| compound | symmetry | case | method | remark | result | observed |
|---|---|---|---|---|---|---|
| As₃B₄N | P4̄3m | - | PET-OMAD-S (machine-learned potential) | - | V/N 11.5 A^3/atom | - |
| D022 Al₃Ta | I4/mmm | - | PBEsol | doubtful | resistivity ρ at 300 K 23.7 μΩ·cm | resistivity = 141.9 μΩ cm |
| BBa₃I₃N₂ | Pmm2 | - | r2SCAN | - | mass density 3.74 g/cm3; decomposition energy (negative if stable) 169 meV/atom; cohesive energy 4.37 eV/atom | - |
| CuTiZr | I4mm | - | the RPA on formation and cohesion (on PBEsol's orbitals) | from hcp Zr and hcp Ti | RPA formation energy -0.12 eV/atom | - |
| NaCuO | I4/mmm | - | HSE06 | - | formation enthalpy -1.04 eV/atom | - |
| AlBAs2 | P-4m2 | - | GW (G0W0@PBE) | - | calculated minimum direct band gap 1.281 eV | - |
| LaMoO₆Y | Aea2 | - | r2SCAN+rVV10 | - | mass density 5.64 g/cm3; decomposition energy (negative if stable) 26 meV/atom; cohesive energy 6.73 eV/atom | - |
| zincblende AsGa | - | - | DD-RSH-CAM with spin-orbit coupling | - | calculated E_gap 1.42 eV | band gap = 1.43 eV (bulk) |
| CRu₃U | Pm3̄m | - | PBEsol | - | V/N 13.8 A^3/atom | - |
| HgSe₂TeZn₂ | P3m1 | - | PET-OMAD-S (machine-learned potential) | - | wavenumber of the lowest-lying optical phonon at the Brillouin zone centre (negative if imaginary) 25.83 cm-1 | - |
| fcc Re | - | - | PBEsol | - | resistivity ρ at 300 K 10.8 μΩ·cm | Re (hcp, P63/mmc): resistivity = 19.3 μΩ cm (293 K) |
| Al₂CeNi | Cmcm | - | PBEsol, fully quasi-harmonic | - | mean linear thermal expansion coefficient at 300 K (full QHA, PBEsol) 8.5 10⁻⁶/K | - |
| MnOs | Pm-3m | - | r2SCAN | - | formation enthalpy -0.05 eV/atom | - |
| B1 CaS | - | sodium atom occupying a calcium lattice site | r2SCAN, against HSE06's band edges | - | distance of the deepest charge transition level from the closer band edge 0.38 eV; depth of the donor charge transition level from the CBM 3.42 eV; acceptor ionization energy of the dopant 0.38 eV | - |
| Al₂Hf₃IrZr₃ | P6̄2m | - | PET-MAD, quasi-harmonic to first order, on a structure that the potential relaxed and DFT didn't | - | direction-averaged linear CTE at 300 K (MLIP) 6.1 10⁻⁶/K; average coefficient of linear thermal expansion between 300 and 1000 K from a machine-learned interatomic potential 6.3 10⁻⁶/K; linear thermal expansion coefficient along the a axis at 300 K from a machine-learning potential 1.7 10⁻⁶/K; b-axis CTE at 300 K (ML potential) 1.7 10⁻⁶/K | - |
| As₆Mg₅Rh₆ | Im3̄m | - | r2SCAN | - | total magnetic moment per atom 0.00 μB per atom | - |
| AgCuFe2Te4 | I222 | - | r2SCAN | - | V/N 27.1 A^3/atom | - |
| In₂NP | P4̄m2 | - | LDA | - | formation enthalpy -0.05 eV/atom | - |
| TiBr2F | Immm | - | r2SCAN+U+rVV10 | - | mass density 4.06 g/cm3; decomposition energy (negative if stable) -43 meV/atom | - |
| SiW | Pm3̄m | - | PBEsol | - | V/N 14.0 A^3/atom | - |
| Br₆FeNb | P1̄ | - | r2SCAN+U | the magnetic order is undecided | total magnetic moment per atom 0.38 μB per atom | - |
| AgLuS₂ | I4₁md | - | r2SCAN+rVV10 | - | wavenumber of the softest optical phonon 9 cm-1; frequency of the highest phonon mode 324 cm-1 | - |
| kappa-Al₂O₃ | - | - | r2SCAN | - | ε∞ 3.03; wavenumber of the softest optical phonon 137 cm-1; wavenumber of the highest vibrational mode at the Brillouin zone center with TO–LO splitting 952 cm-1; 1/ε∞ − 1/ε_0 0.242 | Al2O3 (phase not stated): electronic permittivity = 3.1 |
| Be₂CaRu₂ | I4/mmm | - | r2SCAN | - | mass density 5.71 g/cm3; cohesive energy 4.42 eV/atom; total density of states (TDOS) at EF 0.74 per eV per atom | - |